Formula, Space group, Theory, Result
triclinic C18H13NO4, #2, r2SCAN+rVV10, hole mass (along [1−10]) 8.6 m_e
trirutile-type NiTa2O6, -, r2SCAN+U, hole mass (in the ab plane) 2.0 m_e; hole mass (along c) 2.6 m_e
tetragonal InBr, #141, r2SCAN+rVV10, hole mass (in the ab plane) 0.26 m_e; hole mass (along c) 16 m_e
C16H12BrNO3, P-1, r2SCAN+rVV10, hole mass (at 10° from b) 9.5 m_e